DFT results

* Co3PtN (space group Pm-3m): r2SCAN wavelength (dip in reflectance) 390 nm, reflectance (dip in reflectance) 42 %
* monoclinic V4Fe (space group C2/m, #12): r2SCAN wavelength (dip in reflectance) 460 nm, reflectance (dip in reflectance) 54 %